According to PBE+D3, tetragonal spinel LiZnNbO4 in P4322, no. 95 has a volume of the unit cell of 309.7 Å³ and a number of formula units Z of 4. According to r²SCAN, cubic RhAl3 in Pm-3m, no. 221 has a conventional cell volume (4 atoms) of 56.71 Å³. At the r²SCAN level, Ge3WN6 in P21 shows a unit-cell volume of 284.8 Å³ and a number of formula units Z of 2. According to GGA-PBEsol, rhombohedral PbSiBi2 in R3m, no. 160 has a unit cell volume (hexagonal axes, 12 atoms) of 405.7 Å³. At the r²SCAN level, orthorhombic NiGe in Cmcm, no. 63 shows a cell volume of 104.0 Å³ and a number of formula units Z of 4. According to r²SCAN, trigonal AgSbTeO6 in P312, no. 149 has a unit cell volume of 124.0 Å³ and a number of atoms in the cell of 9. At the GGA-PBE level, cubic Cs2TlBiBr6 in Fm-3m, no. 225 shows a unit cell volume of 1769 Å³ and a number of atoms in the cell of 40. According to LDA, orthorhombic Cu2GeTe3 in Imm2, no. 44 has a unit cell volume of 315.0 Å³ and a number of formula units Z of 2. At the r²SCAN level, CsTl2H3F6 in C2/m shows a unit cell volume (Z = 2) of 490.1 Å³. At the SevenNet-l3i5 (machine-learned potential) level, rhombohedral SrBi2HfO6 in R3, no. 146 shows a unit cell volume (hexagonal axes, 30 atoms) of 482.8 Å³ and a volume per atom of 16.09 Å³. At the r2SCAN+U level, Ni2MnO4 in Imma shows a unit cell volume of 283.6 Å³ and a number of formula units Z of 4. At the GGA-PBE level, trigonal Cs2TlPb3I9 in P-3m1, no. 164 shows a cell volume of 777.0 Å³, a number of formula units Z of 1 and a volume per atom of 51.80 Å³. At the r2SCAN+rVV10 level, monoclinic Ba3LaO4 in C2/m, no. 12 shows a conventional cell volume (Z = 2) of 314.6 Å³ and a volume per atom of 19.66 Å³. According to r²SCAN, tetragonal Na2CoH5 in I4mm, no. 107 has a volume of the unit cell (Z = 2) of 169.4 Å³ and a volume per atom of 10.59 Å³. At the r2SCAN+rVV10 level, tetragonal Hf5AlPb2 in I4/mcm, no. 140 shows a volume of the unit cell (Z = 4) of 680.6 Å³ and a volume per atom of 21.27 Å³. According to r2SCAN+rVV10, orthorhombic Mn3Pd2 in Cmcm, no. 63 has a unit cell volume of 292.0 Å³, a number of atoms in the cell of 20 and a volume per atom of 14.60 Å³. According to r²SCAN, orthorhombic UPdGe in Pnma, no. 62 has a volume of the unit cell of 241.8 Å³ and a number of formula units Z of 4. At the HSE12 level, Ba2PdGe in R3m shows a unit-cell volume (hexagonal axes) of 485.0 Å³ and a number of formula units Z of 3. According to r2SCAN+rVV10, rhombohedral InNbF6 in R-3, no. 148 has a cell volume (hexagonal axes) of 369.1 Å³, a number of atoms in the cell of 24 and a volume per atom of 15.38 Å³. According to r2SCAN+U, orthorhombic MgFeTi4O10 in Amm2, no. 38 has a unit cell volume of 368.3 Å³ and a number of atoms in the cell of 32. According to r²SCAN, tetragonal Y2PBi in P4/nmm, no. 129 has a volume of the conventional unit cell of 245.3 Å³, a number of atoms in the cell of 8 and a volume per atom of 30.67 Å³. At the HSE03 level, tetragonal Ti4MoPt in P4/mmm, no. 123 shows a unit cell volume (Z = 1) of 95.42 Å³ and a volume per atom of 15.90 Å³. According to MACE-MPA-0 (machine-learned potential), GeSiCSn in P3m1 has a unit cell volume of 137.4 Å³ and a number of atoms in the cell of 8. According to r²SCAN, Mg2TaB4 in P6/mmm has a unit cell volume of 79.17 Å³ and a number of formula units Z of 1.